| Formula | Symmetry | Method | Excess of the least direct gap over the band gap by HSE06 with spin-orbit coupling [eV] | Narrowing of HSE06's band gap by spin-orbit coupling [eV] |
|---|---|---|---|---|
| hexagonal Rb3Sb | P63/mmc | HSE06 with spin-orbit coupling | 0.06 | 0.05 |
| cubic LiScCuGa | F-43m | HSE06 with spin-orbit coupling | 0.79 | 0.01 |